With DFT (r2SCAN), we obtain for Gd₇Rh₃ (P6₃mc, hexagonal) a volume of the conventional unit cell of 527.2 Å³ and a number of atoms in the cell of 20. Calculations on Pt5CdSi (P4/mmm) with PET-OMat-S (machine-learned potential) yield a volume of the conventional unit cell (7 atoms) of 113.8 Å³ and a volume per atom of 16.25 Å³.